First-principles data

| crystal | symmetry | theory | result |
|---|---|---|---|
| CsBaZnF6 | Imma, no. 74 | r2SCAN meta-GGA | E_above_hull 31 meV atom⁻¹; cohesion energy 4.00 eV/atom; density 4.41 g cm⁻³ |
| Li7W5O16 | P1, no. 1 | r2SCAN+U | E_above_hull 57 meV atom⁻¹; density 6.94 g cm⁻³ |